Within r²SCAN-L, Hg1 K2 Se1 Te1 in P21/m is found to have a direction-averaged hole mass mh (harmonic mean) of 0.420 m0.